First-principles data

crystal  space group  system  method  remark  result
Sn2Ni4Sr  I4/mcm  dilute Mn impurity  r2SCAN  it replaces Ni  heat of solution at saturation 0.82 eV; change of volume 6.8 Å³ per solute atom; solute moment 3.6 μB
SrPtGe  P213  dilute Y solute  r2SCAN  it replaces Sr  heat of solution at saturation 0.92 eV; change of volume -9.7 Å³ per solute atom